FeNbV2O8 (space group Cm) / r²SCAN+U / volume of the conventional unit cell 293.5 Å³ / number of formula units Z 2 / volume per atom 12.23 Å³
Ce2N2S (space group P-3m1, trigonal) / r²SCAN / unit cell volume 88.93 Å³ / number of atoms in the cell 5